DFT results

formula	space group	system	functional	result
tetragonal La2Pd4Ge3As	P4mm	-	r2SCAN	modulus of rigidity 44.4 GPa; Young's modulus E 118 GPa; transverse contraction ratio 0.33; density 8.49 g/cc; bulk modulus (K) 113 GPa; elastic anisotropy (universal index) 0.27
MgSO4·H2O	C2/c	Sm on Mg's site, in the growth that favours it most	r2SCAN with HSE06 band edges	defect formation energy E^f for a mid-gap Fermi level 2.36 eV
strontium sulfoapatite (Sr10(PO4)6S)	-	electrons	r2SCAN + SOC	thermoelectric power at 600 K and a carrier density of 1e+18 cm⁻³ -580 uV/K; thermoelectric power at 600 K and a carrier density of 1e+19 cm⁻³ -383 uV/K; thermoelectric power at 600 K and a carrier density of 1e+20 cm⁻³ -198 uV/K; thermoelectric power at 600 K and a carrier density of 1e+21 cm⁻³ -52 uV/K
trigonal CaSn(PO4)2	P-3	-	r2SCAN	O 2p PDOS per atom integrated over occupied states 5.1; normalized first moment of the occupied O 2p projected density of states about the VBM -2.78 eV